First-principles data

formula  space group  method  remark  magnetic moment per formula unit [μB]
VB2F8  C2/m  HSE06+D3(BJ)  -  3.00
LaNiGa<sub>3</sub> intermetallic  I4mm  r2SCAN meta-GGA  -  0.00
B1 C2 P1  I-42d  r2SCAN meta-GGA  -  0.00
silver vanadium titanium selenide (Ag<sub>2</sub>V<sub>2</sub>TiSe<sub>6</sub>)  P-31m  r2SCAN meta-GGA  another spin order may be lower  4.02
Cs2 F6 Ge1 Sn1  Pm  rev-vdW-DF2  -  0.00
Co2AgCu  P-6m2  GGA-PBE  another spin order may be lower  3.50
As1 H1 Mn1 O3  Cc  BEEF-vdW  -  0.00
Ge1 La1 Se3  P2<sub>1</sub>/c  r2SCAN+rVV10  -  0.00
As1 K2 Na1 S3 Se1  Cm  r2SCAN meta-GGA  -  0.00
lithium lutetium oxide (LiLu<sub>3</sub>O<sub>5</sub>)  P-1  HSE06 hybrid DFT  -  0.00
lanthanum gallium iron oxide (La<sub>2</sub>GaFeO<sub>6</sub>)  R-3  HISS  not the ground state  5.0
europium copper aluminum germanide (Eu<sub>2</sub>CuAl<sub>4</sub>Ge<sub>2</sub>)  I4/mmm  r2SCAN meta-GGA  -  0.00
ThMn2AlGe  I4mm  GGA-PBE  -  0.00
neodymium oxide (Nd<sub>2</sub>O<sub>3</sub>)  R-3c  r2SCAN meta-GGA  4f moments left out  0.00
CoIr<sub>6</sub>Ga<sub>5</sub> intermetallic  Immm  r2SCAN meta-GGA  -  2.56
Fe<sub>2</sub>PdMn<sub>6</sub> intermetallic  C2/m  GGA-PBEsol  not the ground state; doubtful  1.65